Task: estimate the r2SCAN+rVV10 result for a film of Pt(100) on RuSe2(100) (remark: this method failed a lab check: work of separation).
Answer: work of separation 2.44 J/m²

Task: estimate the HSE06 result for KAgF3 (space group Pnma).
Answer: electronic permittivity 3.23, refractive index 1.80, birefringence 0.233, reflectance below the gap 0.081 and electronic polarisability 8.18 Å³ per formula unit